- Sn₃P₄ (space group R3̄m): r2SCAN+rVV10 reflectance at 450 nm 46 %, reflectance at 550 nm 46 %, reflectance at 633 nm 44 %, reflectance at 650 nm 45 %
- Ni₉RuAl₂ (space group P4/mmm): r²SCAN Drude plasma energy ħΩ_p 4.23 eV, Fermi velocity v_F (rms) 3.26 ×10⁵ m/s, bulk resistivity × electron mean free path 11.0 ×10⁻¹⁶ Ω m², plasma frequency along the direction where it is lowest 4.00 eV, highest plasma frequency ω_p in any direction 4.34 eV, best-axis ρλ 10.4 ×10⁻¹⁶ Ω m²
- VOF (space group P2₁): r2SCAN+U NN V–O separation 1.87 Å, NN V–F separation 2.06 Å
- (010) K₃NS₂O₆·H₂O surface (space group P1̄), OH-terminated, with O beneath: r²SCAN energy of filled surface states above the top of the valence band 0.27 eV, half the trace of the surface stress tensor (tensile positive) 0.3 N/m
- Ni₂RhZnC (space group P4/mmm): r²SCAN Im ε_inter at ħω = 3 eV 7.5, Im ε_inter at ħω = 5 eV 7.6
- (111̄) Zr₆Sb₂N surface (space group C2/m): r²SCAN surface energy per unit area 1.70 J/m²
- NdYBr₅ (space group P2₁/m): r2SCAN+rVV10 separation of the two highest valence bands in the VBM spin channel 0.00 eV
- (010) LiCdInSe₃ surface (space group Cm), film 8.4 angstroms in thickness: HSE VBM depth below vacuum 6.51 eV
- Na₄U₃TiN₈ (space group C2): r²SCAN 6d orbital population per U atom (occupied states) 1.8, uranium 6d band centre (filled states only, valence band top at zero) -3.83 eV, 5f orbital population per U atom (occupied states) 2.6, uranium 5f band centre (filled states only, valence band top at zero) -1.91 eV, 3d orbital population per Ti atom (occupied states) 2.1, titanium 3d band centre (filled states only, valence band top at zero) -3.24 eV
- Mg₃Zr₁₂Zn (space group P4/mmm): r²SCAN electrical resistivity along the a axis at 300 K 110 μΩ-cm, resistivity ρ_c at T = 300 K 120 μΩ-cm
- PdAuGa₃ (space group Immm): r²SCAN Fermi-level DOS including spin-orbit effects 0.29 per eV per atom
- romarchite (SnO), Ga replacing Sn neighboring Y replacing Sn: HSE total spin moment for q = +2 0 μB, total spin moment for q = 0 0 μB
- NaCl-type YbTe: r2SCAN+rVV10 λ at the reflectance dip 610 nm, reflectivity at the dip 19 %
- LiBa₂AgP₂ (space group P6̄m2): HSE theoretical band gap 1.13 eV
- Ge₆S₅Se (space group C2/m): GGA-PBEsol mean atomic volume 19.4 Å^3/atom
- C₇H₁₀B₂O₅ (space group P1̄): r2SCAN+rVV10 B/G ratio 2.24, longitudinal sound velocity 4.18 km s⁻¹, S-wave velocity V_S 2.21 km s⁻¹, average speed of sound 2.47 km s⁻¹, θ_Debye 354 K, minimum lattice thermal conductivity 1.1 W/(m·K)
- InSe3 (space group P1): r2SCAN+rVV10 electron effective mass at 5° from the normal to the ab plane 0.36 m₀, m_e* (26° from [100]) 0.49 m₀, electron effective mass along a direction 4° from [11̄0] 0.64 m₀
- La2CoIrO6 (space group P21/c): r²SCAN total magnetic moment per atom 0.40 μ_B/atom
- C₄H₁₀Cl₂GaN (space group P2₁/c): r2SCAN+rVV10 zz component of the N electric-field-gradient tensor in its principal axis system 3.58 ×10²¹ V/m², EFG asymmetry (N) 0.91, absolute value of the nuclear quadrupole coupling constant of nitrogen 1.77 MHz, frequency of the uppermost N NQR line 1.73 MHz, zz component of the Ga electric-field-gradient tensor in its principal axis system 3.52 ×10²¹ V/m², EFG asymmetry (Ga) 0.93
- β-Zr₂O(PO₄)₂, conduction electrons: r2SCAN with spin–orbit coupling Seebeck coefficient at 300 K and a carrier concentration of 1e+18 cm⁻³ -703 uV/K, Seebeck coefficient at 300 K and a carrier concentration of 1e+19 cm⁻³ -504 uV/K, Seebeck coefficient at 300 K and a carrier concentration of 1e+20 cm⁻³ -306 uV/K, Seebeck coefficient at 300 K and a carrier concentration of 1e+21 cm⁻³ -112 uV/K
- SiSe2 (space group Ibam), at 6 GPa: r2SCAN+D3(BJ) mean atomic volume 22.4 Å^3/atom
- SrZrₓSn₁₋ₓO₃ (x = 0.5)/YScₓIn₁₋ₓO₃ (x = 0.5) heterostructure (substrate: SrZr₀.₅Sn₀.₅O₃(001)): a dielectric-dependent hybrid with spin–orbit coupling valence-band edge of the first layer above that of the second layer -0.671 eV, theoretical bandgap of the first layer 6.703 eV, theoretical bandgap of the second layer 6.096 eV
- CsGdMgSe₃ (space group Cmcm): r2SCAN+rVV10 NN Mg–Se separation 2.52 Å, NN Gd–Se separation 2.91 Å, NN Cs–Se separation 3.63 Å
- Hf₃Ti₂S₂Se₈ (space group C2/m), 2D form, 1 ML: rVV10 VBM depth below vacuum 5.56 eV
- Ni2GeSi (space group Pmn21), (001) surface, ending in Si over Ni and, on the other side, ending in Ge over Ni: r²SCAN mean E_surf 1.67 J/m², mean direction-averaged surface stress (tensile positive) 0.7 N/m
- Cu₃MgFe₂O₈ (space group R3̄m), T/K = 300: r2SCAN+U (remark: metallic, and in good metals electrons carry most of the heat; the lattice part leaves out scattering by electrons, so may be too high) κ_lat 10 W/(m·K), monoisotopic lattice thermal conductivity 10 W/(m·K), phonon thermal conductivity κ_ph in grains of size 100 nm 6.6 W/(m·K), phonon thermal diffusivity D_ph 3.2 mm²/s, isochoric heat capacity per unit volume 3.18 MJ/(m³ K), heat-capacity-weighted anharmonic phonon linewidth as a percentage of frequency 2.3
- Au3AsTe4 (space group I-42m), +0.75% biaxial strain in the (001) plane: DFT-LDA density of states within about 0.2 eV of the Fermi energy 0.476 states/eV per atom
- Ba₆P₂I₃Cl (space group C2/m): r2SCAN+rVV10 average atomic basin volume of barium from Bader analysis 30.5 Å³, average atomic basin volume of phosphorus from Bader analysis 43.3 Å³, average atomic basin volume of iodine from Bader analysis 51.6 Å³, average atomic basin volume of chlorine from Bader analysis 34.1 Å³
- Ba₃Tm₂O₅F₂ (space group I4/mmm): r²SCAN hole effective mass m_h* in the (001) plane 0.91 m₀
- Ti₂Ag (space group I4/mmm), ε_[001] = -1.5%, uniaxial: AM05 minimum optical phonon frequency ω_min at the Γ point (imaginary modes negative) 136.1 1/cm
- Pnma PtSi(101) on P21/c LaTaO4(100): r2SCAN+rVV10 shortest distance across the interface 1.65 Å, interfacial dipole 0.69 eV
- Sc2MnGa5 (space group I4/mmm): r²SCAN shear modulus μ 61.5 GPa, elastic modulus (E) 149 GPa, Poisson's ratio 0.21, theoretical density 6.08 g/cm^3, incompressibility K 86.1 GPa, universal anisotropy factor A_U 0.01